{"formula": "orthorhombic Hf3RhCo2(100) surface", "sg": "Cmmm, #65", "case": "9.0 Å thick film", "xc": "optPBE-vdW", "remark": "doubtful: it includes the strain energy of another functional's geometry", "E_surf [J/m2]": 1.62}
{"formula": "Li4In2Al2Se3S5", "sg": "P1", "case": "+1% biaxial strain in the (100) plane", "xc": "r²SCAN", "theoretical Eg (direct) [eV]": 3.064}
{"formula": "Cu2SnTe3", "sg": "Cc", "case": "-3% uniaxial strain along [001]", "xc": "PBEsol", "average DOS within approximately ±0.4 eV of the Fermi level [states/eV per atom]": 0.265, "elastic strain energy [meV per atom]": 4.624, "applied uniaxial stress (σ > 0 for tension) [GPa]": -1.693}
{"formula": "orthorhombic La3Pd4Sb4", "sg": "Immm, #71", "xc": "r²SCAN", "interband imaginary permittivity ε″ at 0.5 eV": 38, "interband imaginary permittivity ε″ at 0.75 eV": 30, "interband imaginary permittivity ε″ at 1 eV": 25, "interband imaginary permittivity ε″ at 1.25 eV": 19, "interband imaginary permittivity ε″ at 1.5 eV": 15, "interband imaginary permittivity ε″ at 2 eV": 14}